Computed values

GeF<sub>3</sub> (R-3) by DFT (r2SCAN) -> unit cell volume (hexagonal axes, Z = 6) 325.9 Å³
Rh4GaSb (Cmcm) by DFT (r2SCAN) -> cell volume (Z = 4) 356.4 Å³
AgLaCaSeTe<sub>2</sub> (Cmcm) by DFT (PBEsol) -> unit cell volume 673.8 Å³, number of atoms in the cell 24
Al<sub>3</sub>B<sub>5</sub>N<sub>5</sub>P<sub>3</sub> (P3m1) by r2SCAN+rVV10 -> unit cell volume (Z = 1) 168.4 Å³
SnCdCuAgTe<sub>4</sub> (I-4) by r2SCAN0 -> unit-cell volume 507.7 Å³, number of formula units Z 2
SnMgK (P4/nmm) by DFT (r2SCAN) -> cell volume V (6 atoms) 200.0 Å³, volume per atom 33.34 Å³
NiPtGeSi (Pmc2<sub>1</sub>) by DFT (PBE) -> unit cell volume (Z = 2) 116.7 Å³, volume per atom 14.59 Å³
CeP2 (P21/c) by r2SCAN+rVV10 -> unit cell volume (12 atoms) 257.2 Å³, volume per atom 21.43 Å³
HfMoTc2 (Fm-3m) by r2SCAN+rVV10 -> cell volume 253.1 Å³, number of atoms in the cell 16
Zr<sub>6</sub>Rb<sub>4</sub>SbTe<sub>11</sub> (Pm) by DFT (r2SCAN) -> unit cell volume (Z = 1) 786.5 Å³
ErYO<sub>6</sub>Se (I4<sub>1</sub>/a) by r2SCAN+rVV10 -> volume of the conventional unit cell 882.7 Å³, number of formula units Z 8
K2NiF4-type CrSr<sub>2</sub>O<sub>4</sub> by DFT (r2SCAN) -> conventional cell volume 179.9 Å³, number of formula units Z 2
AcOBr (P4/nmm) by DFT (r2SCAN) -> cell volume 141.0 Å³, number of formula units Z 2
Rh2SiSb (P21/m) by DFT (r2SCAN) -> unit cell volume 131.0 Å³, number of formula units Z 2
W<sub>6</sub>GaInTe<sub>6</sub> (P-6) by DFT (r2SCAN) -> volume of the conventional unit cell 362.9 Å³, number of atoms in the cell 14
Hf<sub>2</sub>InCuO<sub>6</sub> (R3) by DFT (r2SCAN) -> cell volume (hexagonal axes, 30 atoms) 372.3 Å³
BaGdZn2Ge2 (P-3m1) by DFT (r2SCAN) -> unit cell volume 143.3 Å³, number of formula units Z 1, volume per atom 23.89 Å³
CrSr<sub>2</sub>S<sub>3</sub> (P4/nmm) by DFT (r2SCAN) -> cell volume 296.4 Å³, number of formula units Z 2, volume per atom 24.70 Å³
GaCdHf<sub>4</sub>N<sub>2</sub> (P-6m2) by mBEEF -> volume of the unit cell (Z = 1) 125.7 Å³, volume per atom 15.71 Å³
W<sub>2</sub>SeTe<sub>3</sub> (P2/m) by r2SCAN+rVV10 -> volume of the conventional unit cell 293.5 Å³, number of formula units Z 2, volume per atom 24.46 Å³
ZnMgO<sub>2</sub> (Pmc2<sub>1</sub>) by DFT (PBE) -> unit-cell volume (8 atoms) 98.18 Å³, volume per atom 12.27 Å³
SrSe<sub>2</sub> (I4/mmm) by DFT (PBEsol) -> cell volume 173.2 Å³, number of formula units Z 2
AlGa<sub>2</sub>P<sub>2</sub>As (I-4m2) by GFN1-xTB (tight binding) -> unit cell volume (12 atoms) 269.3 Å³
AuGaTe<sub>2</sub> (R-3m) by DFT (PBEsol) -> cell volume V (hexagonal axes, Z = 3) 283.6 Å³
NaH<sub>3</sub>SSe (Cc) by rev-vdW-DF2 -> volume of the conventional unit cell (24 atoms) 442.3 Å³
BaFe12O19 (P63/mmc) by r2SCAN+U -> volume of the conventional unit cell 702.1 Å³, number of formula units Z 2, volume per atom 10.97 Å³
zircon-type scandium arsenate (I4<sub>1</sub>/amd) by r2SCAN0 -> cell volume 271.7 Å³, number of formula units Z 4, volume per atom 11.32 Å³
Sc<sub>2</sub>LiNaTe<sub>4</sub> (P4/mmm) by DFT (r2SCAN) -> volume of the unit cell 211.7 Å³, number of formula units Z 1
GdCaPTe (R3m) by AM05+U -> unit cell volume (hexagonal axes) 324.2 Å³, number of formula units Z 3
Cd<sub>2</sub>Zn<sub>2</sub>STe<sub>3</sub> (Cmm2) by Stillinger-Weber (force field) -> unit cell volume 458.4 Å³, number of atoms in the cell 16
HfTi<sub>2</sub>PbO<sub>6</sub> (R32) by DFT (PBE) -> conventional cell volume (hexagonal axes, Z = 3) 362.8 Å³
FePd (R-3m) by DFT (PBEsol) (remark: not the ground state) -> cell volume V (hexagonal axes) 156.1 Å³, number of atoms in the cell 12